Simulation summary

r2SCAN with HSE06 band edges predicts that substitutional P on the Si site in beta-Si₃N₄ (P6₃/m, hexagonal) has a transition level above valence band (+1/-1) of 4.04 eV, a transition level below conduction band (+1/-1) of 1.72 eV, a transition level above valence band (-1/-3) of 5.03 eV and a transition level below conduction band (-1/-3) of 0.74 eV. r2SCAN with HSE06 band edges gives substitutional Zr on the Y site in La₃YO₆ (R-3, rhombohedral) (position 3a, x/a = 0, y/b = 0, z/c = 0) (remark: further charges may be stable) a transition level above valence band (+1/0) of 4.91 eV and a transition level below conduction band (+1/0) of 0.48 eV. DD-RSH-CAM predicts that an O monovacancy in tetragonal perovskite SrHfO₃ (position 4a, x/a = 0, y/b = 0, z/c = 0.25) (remark: further charges may be stable; The perfect crystal gains by a distortion that a defect or a carrier set off in another calculation, so it is probably unstable at 0 K, and these numbers are for the undistorted form) has a transition level above valence band (+2/+1) of 4.36 eV, a transition level below conduction band (+2/+1) of 2.70 eV, a transition level above valence band (+1/0) of 5.11 eV and a transition level below conduction band (+1/0) of 1.95 eV. hybrid DFT (HSE06) gives substitutional Sr on the Ag site in K₃Ag₃As₂ (R-3m, rhombohedral) a transition level above valence band (+1/0) of 1.43 eV and a transition level below conduction band (+1/0) of 0.20 eV. r2SCAN with HSE06 band edges gives a Bi monovacancy in Bi₅O₇(NO₃) (P2₁/c, monoclinic) (Wyckoff 4e, x = 0.3, y = 0.56, z = 0.41) a transition level above valence band (-1/-3) of 1.88 eV and a transition level below conduction band (-1/-3) of 2.03 eV. r2SCAN+rVV10 with HSE06 band edges gives H in an interstitial position in BaGa₂As₂ (P2₁/c, monoclinic) a transition level above valence band (+1/-1) of 0.84 eV and a transition level below conduction band (+1/-1) of 0.89 eV. hybrid DFT (HSE06) gives antisite Sn on the Zn sublattice in ZnSnF₆ (R-3, rhombohedral) (remark: further charges may be stable) a transition level above valence band (+2/0) of 4.16 eV and a transition level below conduction band (+2/0) of 2.20 eV. hybrid DFT (HSE06) gives substitutional Br on the Se site in YAgSe₂ (P2₁2₁2₁, orthorhombic) (position 4a, x/a = 0.23, y/b = 0.59, z/c = 0.73) a transition level above valence band (+1/0) of 2.01 eV and a transition level below conduction band (+1/0) of 0.05 eV. r2SCAN with HSE06 band edges gives antisite N on the O sublattice in SrC₂O₂N₂ (R3c, rhombohedral) (Wyckoff 18b, (x, y, z) = (0.14, 0.43, 0.81)) a transition level above valence band (+1/0) of 0.65 eV, a transition level below conduction band (+1/0) of 4.73 eV, a transition level above valence band (0/-1) of 2.43 eV and a transition level below conduction band (0/-1) of 2.95 eV. r2SCAN with HSE06 band edges predicts that a Ba monovacancy in Ba₂Ga₆O₁₁ (Pnnm, orthorhombic) (Wyckoff site 4g, x = 0.03, y = 0.15, z = 0) (remark: further charges may be stable) has a transition level above valence band (-1/-2) of 1.31 eV and a transition level below conduction band (-1/-2) of 3.23 eV. r2SCAN with HSE06 band edges predicts that a Si monovacancy in Na₅Pr₄Si₄O₁₆F (I-4, tetragonal) (remark: 4f levels left out) has a transition level above valence band (+3/+2) of 0.81 eV, a transition level below conduction band (+3/+2) of 5.43 eV, a transition level above valence band (+2/+1) of 1.58 eV, a transition level below conduction band (+2/+1) of 4.66 eV, a transition level above valence band (+1/0) of 2.03 eV and a transition level below conduction band (+1/0) of 4.21 eV. r2SCAN+rVV10 with HSE06 band edges gives F on Se's site in Sc3In3ZrSe8 (R-3m) (site 6c at 0 0 0.23) a transition level above valence band (+1/0) of 0.28 eV and a transition level below conduction band (+1/0) of 0.01 eV. PBE0 predicts that substitutional Zr on the Al site next to substitutional Ge on the Al site in sapphire (Al₂O₃) has a transition level above valence band (+2/0) of 5.06 eV, a transition level above valence band (0/-1) of 7.10 eV and a transition level above valence band (-1/-2) of 7.31 eV. hybrid DFT (HSE06) predicts that interstitial H in Ag2ZnSnS4 (I-4) (remark: further charges may be stable) has a transition level above valence band (+1/-1) of 1.60 eV and a transition level below conduction band (+1/-1) of 0.03 eV. hybrid DFT (HSE06) predicts that substitutional C on the P site in chalcopyrite Ga₂AsP has a transition level above valence band (0/-1) of 0.04 eV and a transition level below conduction band (0/-1) of 2.02 eV. DFT (r2SCAN) predicts that a Ge monovacancy next to substitutional B on the Ge site in zinc-blende SiGe (F-43m, cubic) (atomically ordered alloy) (remark: B_Ge–v_Ge(-1) can rearrange into a lower defect; B_Ge–v_Ge(-2) can rearrange into a lower defect) has a transition level above valence band (-1/-2) of 0.47 eV.